Calculated properties

compound & symmetry & functional & photon-energy span of the optically clear window above the lowest-lying plasmon mode [eV] & width of the spectral range with hyperbolic behavior [eV] & chroma C* & L* value & a* & CIE b* \\
\hline
Li3CuS8 & #148 & r2SCAN & 0.45 & 0.00 & 23 & 32 & 7 & -22 \\
Sr2AlRhO6 & #194 & r2SCAN & 0.00 & 0.00 & 14 & 39 & 12 & -8 \\